Simulation summary

formula, space group, system, method, remark, result, measured
CuInAl4Se8, C2, -, DFT (r2SCAN), -, entropy of lattice vibrations at 50 K 63 J/(mol K); entropy of lattice vibrations at 100 K 172 J/(mol K); entropy of lattice vibrations at 200 K 346 J/(mol K); entropy of lattice vibrations at 298 K 469 J/(mol K); entropy of lattice vibrations at 600 K 701 J/(mol K); entropy of lattice vibrations at 1000 K 876 J/(mol K), -
Li3HoBiSb, P3m1, -, DFT (r2SCAN), 4f levels left out, hull distance 1 meV/atom; density of states at the Fermi energy 0.014 per eV per atom; bare linear specific-heat coefficient γb 0.18 mJ/(mol K²); density ρ 6.58 g/cm^3; formation energy per atom including spin-orbit coupling -0.863 eV per atom, -
Y₃C, Immm, -, r2SCAN+rVV10, -, hull distance 51 meV/atom; atomization energy per atom 5.46 eV per atom; density of states at the Fermi energy 0.65 per eV per atom; bare linear specific-heat coefficient γb 6.08 mJ/(mol K²); density ρ 4.49 g/cm^3, -
TaWMo₂P₄, Amm2, -, PBEsol+DMFT, -, electronic specific-heat coefficient γ 7.480 mJ/(mol K²), -
Ta₈Al₇, P4₂/mnm, -, DFT (r2SCAN), -, hull distance 82 meV/atom; atomization energy per atom 6.16 eV per atom; density of states at the Fermi energy 0.57 per eV per atom; bare linear specific-heat coefficient γb 20.2 mJ/(mol K²); density ρ 10.72 g/cm^3; formation energy per atom including spin-orbit coupling -0.249 eV per atom, -
W2Mo3, I4/mmm, -, PBEsol+DMFT, -, electronic specific-heat coefficient γ 6.280 mJ/(mol K²), -
VO, Pmmn, element: O, "harmonic phonons (r2SCAN+U, with PBEsol+U's Born charges)", -, "upper limit over lower limit of the lowest-frequency gap in the r2SCAN+U phonon spectrum (set to 1 without a gap) 1.15; zero-point energy (r2SCAN+U) 64.6 meV/atom; S_vib (298 K, r2SCAN+U) 34.0 J/(mol K); phonon heat capacity at 298 K in the harmonic approximation (r2SCAN+U) 39.2 J/(mol K); centroid of the O partial vibrational DOS (r2SCAN+U) 435 1/cm; average O force constant from r2SCAN with a Hubbard U correction 186 N/m", "VO (B1, Fm-3m): standard entropy = 38.9 J/(mol K) (298 K); VO (Fm-3m): heat capacity = 10.86 cal/(mol K) (298 K)"
Nb6Mn5Ru, Immm, -, DFT (r2SCAN), -, atomization energy per atom 5.12 eV per atom; density of states at the Fermi energy 0.32 per eV per atom; bare linear specific-heat coefficient γb 9.2 mJ/(mol K²); density ρ 8.91 g/cm^3, -
Zr4PtZn, I422, -, DFT (r2SCAN), -, hull distance 22 meV/atom; atomization energy per atom 5.49 eV per atom; density of states at the Fermi energy 0.87 per eV per atom; bare linear specific-heat coefficient γb 12.30 mJ/(mol K²); density ρ 8.61 g/cm^3; formation energy per atom including spin-orbit coupling -0.507 eV per atom, -
Y₅Rh₂Au, I4/mcm, -, DFT (r2SCAN), -, hull distance 8 meV/atom; atomization energy per atom 5.10 eV per atom; density of states at the Fermi energy 0.60 per eV per atom; bare linear specific-heat coefficient γb 11.36 mJ/(mol K²); density ρ 7.22 g/cm^3; formation energy per atom including spin-orbit coupling -0.750 eV per atom, -
ordered AgGa₀.₂₅Al₁.₇₅, P3̄m1, -, DFT (r2SCAN), -, hull distance 25 meV/atom; atomization energy per atom 3.29 eV per atom; density of states at the Fermi energy 0.29 per eV per atom; bare linear specific-heat coefficient γb 2.07 mJ/(mol K²); density ρ 5.81 g/cm^3, -
GaAl₁₄Ge, Amm2, -, DFT (r2SCAN), -, hull distance 65 meV/atom; atomization energy per atom 3.50 eV per atom; density of states at the Fermi energy 0.37 per eV per atom; bare linear specific-heat coefficient γb 14.1 mJ/(mol K²); density ρ 3.34 g/cm^3, -